Compound, Space group, Functional, Remark, Highest-frequency Γ mode without LO–TO splitting [cm-1]
TaB12, #225, BEEF-vdW, without LO-TO splitting, 1138